Simulation summary

## Hf2RuZn (Fm-3m)
r²SCAN results
E_form: -0.43 eV/atom

## Co₈Rh₃ (C2/m, monoclinic)
r²SCAN results
remark: doubtful: it includes the strain energy of another functional's geometry
E_form: 0.01 eV/atom

## CePPd (P6₃/mmc, hexagonal)
r²SCAN results
E_form: -1.38 eV/atom

## RuSeTe (P2/m, monoclinic)
RPA@r2SCAN results
E_form: -0.38 eV/atom

## Cl₆CoCsRh (C2, monoclinic)
r2SCAN+U+rVV10 results
E_form: -1.24 eV/atom

## Cd₃O₂Te₄Zn₃ (Cm, monoclinic)
r²SCAN results
E_form: -0.59 eV/atom

## Cs2PtO2 (I4/mmm)
r2SCAN+rVV10 results
E_form: -1.20 eV/atom

## H₇K₃Si (C2/m, monoclinic)
r²SCAN results
E_form: -0.20 eV/atom